crystal  space group  theory  conventional cell volume (12 atoms) [Å³]
AlIn2N3  P6_3mc  PBE  170.3